formula & symmetry & case & method & thermoelectric power (TEP) at 900 K with doping of 1e+18 per cubic centimetre [μV K⁻¹] & thermoelectric power (TEP) at 900 K with doping of 1e+19 per cubic centimetre [μV K⁻¹] & thermoelectric power (TEP) at 900 K with doping of 1e+20 per cubic centimetre [μV K⁻¹] & thermoelectric power (TEP) at 900 K with doping of 1e+21 per cubic centimetre [μV K⁻¹] \\
\hline
LiMo2O5(AsO4) & Pmmn & electrons & r2SCAN + SOC & -774 & -576 & -378 & -182 \\